Calculated properties

Crystal & Symmetry & System & Functional & Remark & Result \\
\hline
CuInZrTe3 & P21/m & - & r2SCAN+rVV10 & - & ΔEf -0.61 eV atom⁻¹ \\
Ca2O4Ti & Pnma & Ca self-interstitial, in the growth limit that most favours this defect & r2SCAN with HSE06 band edges & further charges may be stable & formation energy at the VBM for charge state +2 -6.11 eV; formation energy at the VBM for charge state +1 -1.60 eV; formation energy at the VBM for charge state 0 3.65 eV \\
zirconium mononitride & P-62m & - & PBEsol & - & lowest zone-center optical phonon frequency (negative if imaginary) 143.9 cm^-1 \\
VNi3 (101)/Fe4N (110) interface & - & - & r2SCAN+rVV10 & - & work of separation per unit area 5.24 J/m2; shortest interfacial contact distance 2.32 Å; work function difference (VNi3 minus Fe4N) 0.69 eV \\